Calculated properties

- ZrPtGe (space group P6₃mc): PBEsol (remark: doubtful) direction-averaged Drude plasma frequency 2.321 eV, unscreened plasma energy in the basal plane 2.541 eV, ħω_p,c 1.803 eV
- AuIn2Sn2Sb (space group R-3m): PBEsol direction-averaged Drude plasma frequency 7.633 eV, unscreened plasma energy in the basal plane 8.039 eV, ħω_p,c 6.746 eV, ⟨ρλ⟩ (orientational average) 9.842 10⁻¹⁶ Ω m², ρ0λ within the basal plane 9.274 10⁻¹⁶ Ω m², ρλ product along [001] 11.22 10⁻¹⁶ Ω m²